Calculations on substitutional Y on the In site (Y$_{\mathrm{In}}$) (site 1 of 2) in ordered In$_{0.25}$Ga$_{0.125}$Al$_{0.625}$N in Cm (1/4 substitution) with evGW0@PBEsol yield a theoretical widest gap near the Fermi level of 3.381 eV and a theoretical gap between filled and empty levels of 3.381 eV.
With HISS, we obtain for substitutional Rh on the Nb site (Rh$_{\mathrm{Nb}}$) in monoclinic aluminum orthoniobate in C2/m (1/6 substitution) a theoretical widest gap near the Fermi level of 3.010 eV, a theoretical gap between filled and empty levels of 3.010 eV, a net spin moment of the cell of 2 μB and a largest spin moment on one atom of 0.854 μB.
Calculations on Al3 As5 In3 P1 in R3 with HSE06 hybrid DFT yield a theoretical widest gap near the Fermi level of 1.603 eV and a theoretical gap between filled and empty levels of 1.603 eV.
Calculations on chalcopyrite magnesium silicon diphosphide with PBEsol+SOC yield a theoretical widest gap near the Fermi level of 1.209 eV and a theoretical gap between filled and empty levels of 1.209 eV. In the lab, it shows a band gap of 2.03 eV (chalcopyrite, 298 K, pseudodirect, E perpendicular to c, photoconductivity).
With MS-PBEl, we obtain for stannite copper cadmium tin sulphide a theoretical widest gap near the Fermi level of 0.486 eV and a theoretical gap between filled and empty levels of 0.195 eV. When Cu2CdSnS4 (I-42m) is measured, the band gap is 1.4 eV (tetragonal).
Calculations on a neutral In interstitial (In$_{\mathrm{i}}$) in ordered In$_{0.625}$Ga$_{0.125}$Al$_{0.25}$As in Pm (cell size N$_{atoms}$ = 32) with HSE06 hybrid DFT yield a theoretical widest gap near the Fermi level of 0.923 eV and a theoretical gap between filled and empty levels of 0.000 eV.
Calculations on Ca1 H1 P1 Zn1 in R$\bar{3}$m with HSE06 hybrid DFT yield a theoretical widest gap near the Fermi level of 1.534 eV and a theoretical gap between filled and empty levels of 1.534 eV.
With HSE06 hybrid DFT, we obtain for a neutral Se vacancy (V$_{\mathrm{Se}}$) (next to 1 Bi and 2 In) in Bi2 Cl1 In1 Se4 in C2/m (cell size N$_{atoms}$ = 24) (remark: doubtful) a theoretical widest gap near the Fermi level of 1.498 eV and a theoretical gap between filled and empty levels of 0.000 eV.